First-principles data

formula	space group	method	result	experiment
Co2Pt9Zn	P4/mmm	DFT (r2SCAN)	11 component of the elastic stiffness tensor in Voigt notation 329 GPa; 12 component of the elastic stiffness tensor in Voigt notation 196 GPa; 13 component of the elastic stiffness tensor in Voigt notation 198 GPa; 33 component of the elastic stiffness tensor in Voigt notation 329 GPa; 44 component of the elastic stiffness tensor in Voigt notation 108 GPa; 66 component of the elastic stiffness tensor in Voigt notation 112 GPa	-
PbFe2(SeO3)4	#1	r2SCAN+U	energy above the convex hull 0.0 meV atom⁻¹; ρ 5.03 g cm⁻³; formation energy E_f calculated with spin–orbit coupling (SOC) -1.187 eV per atom	PbFe2(SeO3)4 (triclinic, P-1): density 5.09 g/cm³ (calculated from X-ray cell)